rock-salt europium telluride was studied in optB86b-vdW, where its E_f equals -1.7 eV/atom. As measured, it has a formation enthalpy of -389.9 kJ/mol.